HSE06 predicts that a (010)-oriented surface of AgGaTeS (Cc) (top layer Ag, then Te, from the bulk band edges) has a surface ionization energy of 5.75 eV.